According to r2SCAN, GaInPd2Ca [P4/nmm, no. 129] has an interband ε_2 at 3 eV of 5.5 and an interband ε_2 at 5 eV of 4.9.